Simulation summary

tetragonal CsAuO [I4/mmm]
functional: r2SCAN+rVV10 and r2SCAN
electron Fröhlich coupling constant: 1.97
electron polaron binding energy Ep: 37 meV
effective mass of the electron polaron: 0.46 m₀
hole–LO-phonon Fröhlich coupling αh: 10.3
average LO phonon energy: 18 meV

tetragonal Ho2Be2SiO7 [P-421m]
functional: r2SCAN
electron Fröhlich coupling constant: 2.23
electron polaron binding energy Ep: 164 meV
effective mass of the electron polaron: 0.92 m₀
average LO phonon energy: 71 meV